Formula, Theory, Remark, Result
Fm-3m Ir(100) on Pmmm KAuO2(010), r2SCAN+rVV10, this method failed a lab check: work of separation, ideal work of separation 0.445 J/m²
CaO2 (001) (I4/mmm) with a Rb2CaH4 (001) (I4/mmm) overlayer, r2SCAN+rVV10, -, ideal work of separation 0.53 J/m²; smallest cross-interface atomic separation 2.36 Å; interface dipole -0.96 eV
Zr (0001) coating on sinoite-structured Si2N2O (010), r2SCAN+rVV10, this method failed its lab check, "ideal work of separation 3.21 J/m²; effective work of adhesion min(W_sep, 2γ_metal) 3.21 J/m²; Young contact angle θ_Y 50 degrees"
MgSe2 (100) (Pa-3) with a TaB2 (10-12) (P6/mmm) overlayer, r2SCAN+rVV10, this method failed a lab check: work of separation, ideal work of separation 2.68 J/m²
Bi2O2Se (112) (I4/mmm) with a BaMoO4 (101) (I41/a) overlayer, r2SCAN+rVV10, -, ideal work of separation 0.688 J/m²; smallest cross-interface atomic separation 2.53 Å; interface dipole -1.52 eV
Fm-3m NiSi2(110) on P21/c Pt5Se4(001), r2SCAN+rVV10, -, ideal work of separation 1.60 J/m²; smallest cross-interface atomic separation 2.47 Å; Φ(film) − Φ(substrate) -0.630 eV
Ru (0001) coating on molybdite-structured MoO3 (100), r2SCAN+rVV10, this method failed a lab check: a work of adhesion's change between two substrates, "ideal work of separation 1.31 J/m²; effective work of adhesion min(W_sep, 2γ_metal) 1.31 J/m²; Young contact angle θ_Y 126 degrees"
W (110) coating on rock salt-structured HfN (001), r2SCAN+rVV10, -, "ideal work of separation 3.93 J/m²; effective work of adhesion min(W_sep, 2γ_metal) 3.93 J/m²; Young contact angle θ_Y 90 degrees; equilibrium interfacial distance d_0 2.34 Å"
Ba4Ta2O9 (0001) (P63/m) with a Mg2GeO4 (111) (Fd-3m) overlayer, r2SCAN+rVV10, -, ideal work of separation 1.60 J/m²; smallest cross-interface atomic separation 2.04 Å; interface dipole 3.37 eV
Mg3Sb2 (10-11) (P-3m1) with a NiAl (110) (Pm-3m) overlayer, r2SCAN+rVV10, this method failed a lab check: work of separation, ideal work of separation 1.13 J/m²
NdCd (100) (Pm-3m) with a Cu (100) (Fm-3m) overlayer, r2SCAN+rVV10, -, ideal work of separation 2.52 J/m²; smallest cross-interface atomic separation 2.69 Å; Φ(film) − Φ(substrate) 1.62 eV
HfO2 (001) (P42/nmc) with an InTaO4 (010) (P2/c) overlayer, r2SCAN+rVV10, -, ideal work of separation 2.58 J/m²; smallest cross-interface atomic separation 2.17 Å; interface dipole -1.05 eV
CdSe (0001)A (P63mc) with a Ti (0001) (P63/mmc) overlayer, r2SCAN+rVV10, this method failed a lab check: work of separation, ideal work of separation 2.43 J/m²
HgCdTe2 (112) (P-4m2) [zincblende (110)] with an YRh2 (110) (Fd-3m) overlayer, r2SCAN+rVV10, this method failed a lab check: work of separation, ideal work of separation 1.95 J/m²
"Na2Se (110) (Fm-3m) with a GaSe (0001) (P-6m2) overlayer, coincidence cell 2", r2SCAN+rVV10, -, ideal work of separation 0.230 J/m²; smallest cross-interface atomic separation 3.19 Å; interface dipole 0.160 eV
6H SiC (10-10) with a Pt2Si (100) (I4/mmm) overlayer, r2SCAN+rVV10, this method failed a lab check: work of separation, ideal work of separation 3.33 J/m²